With Meep, on r²SCAN, we obtain for Pr3Rh2Sn7 intermetallic [Cmmm] a WGP ER (λ = 193 nm) of 15.3 dB and a wire-grid polarizer transmittance at 193 nm of 30 %.